Calculated properties

OsSbS (space group P2<sub>1</sub>/c); DFT-r2SCAN; convex hull distance ΔE<sub>hull</sub> 0.0 meV atom⁻¹; energy of cohesion 4.87 eV/atom; crystal density 10.21 g/cm³; heat of formation with spin-orbit effects included -0.320 eV/atom; vs expt.: density 10.35 g/cm³ (arsenopyrite type, 298 K, X-ray density)
Y<sub>2</sub>GeS<sub>5</sub> (space group P2<sub>1</sub>/c); DFT-r2SCAN; convex hull distance ΔE<sub>hull</sub> 45 meV atom⁻¹; energy of cohesion 4.97 eV/atom; crystal density 3.96 g/cm³
Rb<sub>2</sub>NiPd<sub>2</sub>O<sub>6</sub> (rubidium nickel palladium oxide) (space group C2/m); r²SCAN+U; convex hull distance ΔE<sub>hull</sub> 0.0 meV atom⁻¹; crystal density 5.69 g/cm³
K3PmAc2S6 (space group C2/m); r²SCAN+rVV10 (remark: 4f levels left out); convex hull distance ΔE<sub>hull</sub> 10 meV atom⁻¹; crystal density 4.27 g/cm³; heat of formation with spin-orbit effects included -2.161 eV/atom
Cs2Np2SnSe6 (space group C2/m); r²SCAN+rVV10; convex hull distance ΔE<sub>hull</sub> 37 meV atom⁻¹; energy of cohesion 4.25 eV/atom; crystal density 5.69 g/cm³
Cs<sub>2</sub>TeF<sub>6</sub> (space group P6<sub>3</sub>mc); DFT-r2SCAN; convex hull distance ΔE<sub>hull</sub> 0.0 meV atom⁻¹; energy of cohesion 3.65 eV/atom; crystal density 4.39 g/cm³; heat of formation with spin-orbit effects included -2.649 eV/atom
CsSrYBr<sub>6</sub> (cesium strontium yttrium bromide) (space group P-31c); r²SCAN+rVV10; convex hull distance ΔE<sub>hull</sub> 51 meV atom⁻¹; energy of cohesion 3.97 eV/atom; crystal density 3.51 g/cm³
IrZnTeO<sub>6</sub> (space group P-31c); DFT-r2SCAN; convex hull distance ΔE<sub>hull</sub> 80 meV atom⁻¹; energy of cohesion 4.17 eV/atom; crystal density 7.86 g/cm³; heat of formation with spin-orbit effects included -1.077 eV/atom
LaCuO<sub>3</sub> (lanthanum copper oxide) (space group P4/mbm); DFT-r2SCAN; convex hull distance ΔE<sub>hull</sub> 14 meV atom⁻¹; energy of cohesion 5.52 eV/atom; crystal density 7.29 g/cm³
Ti<sub>4</sub>O<sub>5</sub> (titanium oxide) (space group I4/m); r²SCAN+U; convex hull distance ΔE<sub>hull</sub> 10 meV atom⁻¹; crystal density 4.74 g/cm³
BaSb<sub>2</sub> (barium antimonide) (space group Pc); r²SCAN+rVV10; convex hull distance ΔE<sub>hull</sub> 48 meV atom⁻¹; energy of cohesion 3.46 eV/atom; crystal density 5.74 g/cm³; heat of formation with spin-orbit effects included -0.858 eV/atom
KP (potassium phosphide) (space group P2<sub>1</sub>2<sub>1</sub>2<sub>1</sub>); r²SCAN+rVV10; convex hull distance ΔE<sub>hull</sub> 0.0 meV atom⁻¹; energy of cohesion 2.80 eV/atom; crystal density 2.14 g/cm³
Y<sub>3</sub>ZrO<sub>6</sub> (yttrium zirconium oxide) (space group R-3); DFT-r2SCAN; convex hull distance ΔE<sub>hull</sub> 88 meV atom⁻¹; energy of cohesion 7.19 eV/atom; crystal density 5.21 g/cm³
SrSb<sub>2</sub>F<sub>12</sub> (space group P-1); r²SCAN+rVV10; convex hull distance ΔE<sub>hull</sub> 0.0 meV atom⁻¹; energy of cohesion 4.12 eV/atom; crystal density 4.73 g/cm³; heat of formation with spin-orbit effects included -2.906 eV/atom
CuMg30MnO32 (space group P4/mmm); r²SCAN+U; convex hull distance ΔE<sub>hull</sub> 21 meV atom⁻¹; crystal density 3.77 g/cm³
PdClF2 (space group P1); DFT-r2SCAN; convex hull distance ΔE<sub>hull</sub> 47 meV atom⁻¹; energy of cohesion 2.93 eV/atom; crystal density 4.79 g/cm³